DFT results

[r2SCAN] K2Th(AsO4)2 (space group P2_1/c): field gradient Vzz (Th) = 29.1 ×10²¹ V/m², field gradient's asymmetry (Th) = 0.96, quadrupole coupling size (Th) = 2189 MHz, highest NQR line (Th) = 583 MHz